{"compound": "lanthanum lutetium oxide (LaLuO₃)", "space_group": "R-3, no. 148", "method": "DFT (r2SCAN)", "cell volume V (hexagonal axes, Z = 6) [Å³]": 466.3}
{"compound": "TiNbW₂Co₈", "space_group": "P3m1, no. 156", "method": "DFT (PBEsol)", "unit cell volume (12 atoms) [Å³]": 141.2, "volume per atom [Å³]": 11.77}
{"compound": "Ag2MgInF7", "space_group": "Imma", "method": "DFT (r2SCAN)", "unit cell volume [Å³]": 616.4, "number of formula units Z": 4}
{"compound": "BaCu₂InS₄", "space_group": "I-42m, no. 121", "method": "DFT (PBEsol)", "conventional cell volume (16 atoms) [Å³]": 343.1}
{"compound": "platinum ditelluride (PtTe₂)", "space_group": "P6₃mc, no. 186", "method": "rVV10", "conventional cell volume [Å³]": 165.7, "number of formula units Z": 2}
{"compound": "Cd₂SeS", "space_group": "P-4m2, no. 115", "method": "DFT (PBEsol)", "cell volume V [Å³]": 105.9, "number of formula units Z": 1, "volume per atom [Å³]": 26.48}
{"compound": "C₁₄H₁₄N₄S₄", "space_group": "C2/c, no. 15", "method": "r²SCAN+rVV10", "volume of the unit cell (144 atoms) [Å³]": 1583}
{"compound": "Na3LiRe4O16", "space_group": "P-43m", "method": "hybrid DFT (HSE06)", "cell volume (24 atoms) [Å³]": 729.8}
{"compound": "diphosphorus trisulfide (P₂S₃)", "space_group": "P-1, no. 2", "method": "PET-OMat-S+D3(BJ) (machine-learned potential)", "conventional cell volume (20 atoms) [Å³]": 441.3}
{"compound": "CuC₃H₆S₃I", "space_group": "P-1, no. 2", "method": "r²SCAN+rVV10", "volume of the unit cell [Å³]": 409.4, "number of atoms in the cell": 28}
{"compound": "SrMg2P2O8", "space_group": "P-3", "method": "SevenNet-0 (machine-learned potential)", "cell volume V (Z = 1) [Å³]": 191.1, "volume per atom [Å³]": 14.70}
{"compound": "LaPdZnGe₂", "space_group": "I-4m2, no. 119", "method": "AM05", "volume of the unit cell [Å³]": 188.3, "number of atoms in the cell": 10}
{"compound": "Y3GeSe2", "space_group": "Immm", "method": "DFT (r2SCAN)", "cell volume V (12 atoms) [Å³]": 295.4}
{"compound": "Hf₂TiFe₄Ge₄", "space_group": "Immm, no. 71", "method": "DFT (PBEsol)", "unit cell volume (22 atoms) [Å³]": 314.4}
{"compound": "PtPdCo2SiGe3", "space_group": "Pm", "method": "MACE-MPA-0 (machine-learned potential)", "unit cell volume (8 atoms) [Å³]": 116.1, "volume per atom [Å³]": 14.51}
{"compound": "BaZrO3", "space_group": "I4/mcm", "method": "rigid-ion Morse (force field)", "remark": "doubtful", "conventional cell volume [Å³]": 295.6, "number of formula units Z": 4}